Simulation summary

compound  symmetry  functional  result
Zr₄O₄TeS₃  R3, no. 146  PBE  unit cell volume (hexagonal axes, Z = 3) 596.1 Å³; volume per atom 16.56 Å³
HfCo₄Cd₈  I4/mmm, no. 139  PBE  unit cell volume (Z = 2) 468.0 Å³
ZnTiF₆  C2/m, no. 12  r2SCAN  unit cell volume (Z = 2) 218.1 Å³
C16H8Se3  P212121  SevenNet-l3i5+D3(BJ) (machine-learned potential)  unit cell volume (108 atoms) 1199 Å³